First-principles data

Formula, Space group, Theory, Energy of formation [eV per atom]
GeNi3RuSi, P-6m2, PET-OMat-S (machine-learned potential), -0.24